{"compound": "Gd2O(CO3)2", "space_group": "P321, no. 150", "method": "HSE06", "computed smallest direct gap [eV]": 4.85, "volumetric mass density [g cm⁻³]": 5.59, "E_hull (compound itself excluded from the hull) [meV/atom]": 126}
{"compound": "RbSb(AsO4)2", "space_group": "R-3, no. 148", "method": "r2SCAN", "electron effective mass [mₑ]": 0.63}
{"compound": "LaCoGa", "space_group": "C2/m, no. 12", "method": "r2SCAN", "formation energy from the elements [eV/atom]": -0.4}
{"compound": "C4H16Br3CeO4", "space_group": "P-1, no. 2", "method": "r2SCAN+rVV10", "elastic modulus c24 [GPa]": -2.2, "elastic modulus c25 [GPa]": -0.6, "elastic modulus c26 [GPa]": 3.2, "elastic modulus c34 [GPa]": 3.4, "elastic modulus c35 [GPa]": -1.3, "elastic modulus c36 [GPa]": 2.5}